Simulation summary

Cu2Al2SeS3 (C2) / r²SCAN (remark: signs depend on the cell's orientation) / piezoelectric matrix element d34 (strain-charge form): -2.3 pC/N / piezoelectric matrix element d36 (strain-charge form): -1.2 pC/N
Ag2ZnSiO4 (Pc) / r²SCAN (remark: signs depend on the cell's orientation) / piezoelectric matrix element d31 (strain-charge form): 0.8 pC/N / piezoelectric matrix element d32 (strain-charge form): -0.6 pC/N / piezoelectric matrix element d33 (strain-charge form): 0.5 pC/N / piezoelectric matrix element d35 (strain-charge form): -20.4 pC/N